First-principles data

Compound	Symmetry	Theory	Result
B$_3$InP$_2$Sb$_2$	C2	HSE06	volume of the unit cell (Z = 2) 280.6 Å³
Rb2AuInI6	P4/mmm	PET-OMat-S (machine-learned potential)	conventional cell volume (10 atoms) 424.8 Å³
Ca$_5$N$_5$V	Pbcm	r²SCAN	cell volume V 671.4 Å³; number of formula units Z 4
BaGa$_2$H$_2$P	Cm	r²SCAN	unit-cell volume (24 atoms) 475.4 Å³
Ni$_5$Sr	P6/mmm	PET-OMat-S (machine-learned potential)	volume of the unit cell (Z = 1) 86.27 Å³; volume per atom 14.38 Å³
BiISr$_2$	R$\bar{3}$m	r²SCAN	volume of the unit cell (hexagonal axes, Z = 3) 496.2 Å³
Co5RuWNb	#25	r²SCAN	unit cell volume (Z = 1) 95.99 Å³
S$_7$Y$_5$	C2/m	r²SCAN	unit cell volume (24 atoms) 549.8 Å³; volume per atom 22.91 Å³
In$_2$Ir	Fddd	r²SCAN	cell volume 959.0 Å³; number of formula units Z 16
TaW4IrB2	I4/mcm	PBE	unit-cell volume 435.8 Å³; number of atoms in the cell 32
CrLiSe$_2$	P6$_3$/mmc	r²SCAN	volume of the unit cell (8 atoms) 153.7 Å³; volume per atom 19.21 Å³
MoN$_4$Zr$_3$	Pmm2	r²SCAN	unit cell volume (8 atoms) 91.69 Å³